crystal & symmetry & theory & result \\
\hline
Bi2MoO5 & P1 & r²SCAN+rVV10 & unit-cell volume 1214 Å³; number of atoms in the cell 80; volume per atom 15.17 Å³ \\
Zr3Ti3Sn2Si & P-62m & DFT (PBEsol) & unit-cell volume (Z = 1) 173.4 Å³; volume per atom 19.27 Å³ \\
half-Heusler LiCdP & - & revPBE & unit-cell volume 235.5 Å³; number of formula units Z 4 \\
niobium phosphide (NbP$_2$) & C2/m, #12 & SG4 & unit-cell volume 185.4 Å³; number of atoms in the cell 12 \\
Mg-Ag-Sn compound MgAg$_4$Sn & F$\bar{4}$3m, #216 & DFT-LDA & unit-cell volume (Z = 4) 440.8 Å³ \\
Pt5CdSi & P4/mmm & HSEsol & unit-cell volume (Z = 1) 107.8 Å³ \\
barium calcium platinum oxide (Ba$_{16}$CaPt$_7$O$_{24}$) & Amm2, #38 & HSE06 hybrid DFT & unit-cell volume (96 atoms) 1697 Å³ \\
niobium arsenide (NbAs$_2$) & I4/mmm, #139 & DFT (PBE) & unit-cell volume (Z = 2) 101.7 Å³ \\
Nb$_{16}$InPbSi$_6$C$_8$ & P$\bar{6}$, #174 & DFT (PBEsol) & unit-cell volume (96 atoms) 1361 Å³ \\
Mg-Ta-Os compound MgTaOs$_2$ & Fm$\bar{3}$m, #225 & r2SCAN meta-GGA & unit-cell volume 244.8 Å³; number of atoms in the cell 16 \\
In$_3$GaSbAs$_3$ & Pm, #6 & PET-OMAD-S (machine-learned potential) & unit-cell volume (8 atoms) 226.4 Å³ \\
In-Ga compound InGa & R$\bar{3}$m, #166 & DFT (PBEsol) & unit-cell volume (hexagonal axes, 6 atoms) 132.2 Å³ \\
rock-salt TiC & - & DFT (PBEsol) & unit-cell volume 79.13 Å³; number of atoms in the cell 8 \\
LiGeF3 & P63mc & DFT (PBE) & unit-cell volume (Z = 2) 142.3 Å³; volume per atom 14.23 Å³ \\
Sr-Sc-Ir-Ga compound SrScIr$_2$Ga$_2$ & P$\bar{3}$m1, #164 & r2SCAN meta-GGA & unit-cell volume (6 atoms) 122.0 Å³ \\
La2NiRhGe6 & Amm2 & DFT (PBEsol) & unit-cell volume (Z = 2) 377.0 Å³ \\
potassium copper hydride (KCuH$_3$) & I4/mmm, #139 & r2SCAN meta-GGA & unit-cell volume (20 atoms) 236.0 Å³ \\
tin tungsten selenide (SnW$_2$Se$_6$) & C2/m, #12 & r²SCAN+rVV10 & unit-cell volume 416.7 Å³; number of atoms in the cell 18; volume per atom 23.15 Å³ \\
AgCuAuI2Br2 & Ama2 & GFN1-xTB (tight binding) & unit-cell volume 893.9 Å³; number of formula units Z 4; volume per atom 31.92 Å³ \\
cesium iron plutonium chloride (CsFePuCl$_6$) & C2, #5 & r²SCAN+U & unit-cell volume 629.5 Å³; number of atoms in the cell 18 \\
Sr$_2$AsCl & R$\bar{3}$m, #166 & HISS & unit-cell volume (hexagonal axes) 375.8 Å³; number of atoms in the cell 12 \\
Sc2Sn & I4/mmm & DFT (PBEsol) & unit-cell volume 133.6 Å³; number of atoms in the cell 6; volume per atom 22.27 Å³ \\
Y$_2$SiO$_5$ & C2/c, #15 & HSE06 hybrid DFT & unit-cell volume (96 atoms) 1360 Å³ \\
Cd$_2$SeTe & P3m1, #156 & AM05 & unit-cell volume 128.2 Å³; number of atoms in the cell 4; volume per atom 32.06 Å³ \\